First-principles data

| Crystal | Symmetry | Theory | Result |
|---|---|---|---|
| LaBiIn2O6 | P-6m2, #187 | SevenNet-l3i5 (machine-learned potential) | elastic constant C44 56.44 GPa; ν_VRH 0.336; longitudinal sound speed in the polycrystalline material 5.159 km/s; isotropic aggregate V_S 2.562 km/s; Debye characteristic temperature from elastic data 340.6 K |
| NbMoN2 | P-6m2, #187 | PET-OMat-S (machine-learned potential) | elastic constant C44 166.9 GPa; ν_VRH 0.270; longitudinal sound speed in the polycrystalline material 8.169 km/s; isotropic aggregate V_S 4.582 km/s; Debye characteristic temperature from elastic data 690.6 K |
| Cd2HgZnTe4 | P-4m2, #115 | Stillinger-Weber (force field) | elastic constant C44 20.60 GPa; ν_VRH 0.321; longitudinal sound speed in the polycrystalline material 3.292 km/s; isotropic aggregate V_S 1.691 km/s; Debye characteristic temperature from elastic data 176.8 K |
| Rb2UF6 | P-62m, #189 | r2SCAN | elastic constant C44 17.08 GPa; largest local magnetic moment (spin contribution) 1.699 μB; ν_VRH 0.309; longitudinal sound speed in the polycrystalline material 3.710 km/s; isotropic aggregate V_S 1.952 km/s; Debye characteristic temperature from elastic data 253.8 K |